According to PBEsol on HSE06 bands + spin-orbit coupling, CdI2-type silicon disulfide (+3.6% [11-20]/[0001] shear strain) has an electron mobility at 300 K (mean over directions) of 110.5 cm²/(V s) and a hole mobility at 300 K (mean over directions) of 47.61 cm²/(V s).

At the PBEsol on HSE06 bands + spin-orbit coupling level, SnSiGe2 (No. 115) (under 1 GPa) shows an electron mobility at 300 K (mean over directions) of 3162 cm²/(V s), an electron mobility at 300 K (in the basal plane) of 2861 cm²/(V s), an electron mobility at 300 K (along c) of 3762 cm²/(V s), a hole mobility at 300 K (mean over directions) of 3241 cm²/(V s) and a hole mobility at 300 K (in the basal plane) of 3370 cm²/(V s).

At the PBEsol on HSE06 bands + spin-orbit coupling level, YScAlN3 (No. 156) (+1.6% uniaxial strain parallel to [1-100]) shows an electron mobility at 300 K (mean over directions) of 465.1 cm²/(V s), an electron mobility at 300 K (along the stress) of 453.4 cm²/(V s), an electron mobility at 300 K (across the stress, on average) of 471.0 cm²/(V s), a hole mobility at 300 K (mean over directions) of 310.3 cm²/(V s), a hole mobility at 300 K (along the stress) of 221.1 cm²/(V s) and a hole mobility at 300 K (across the stress, on average) of 354.9 cm²/(V s).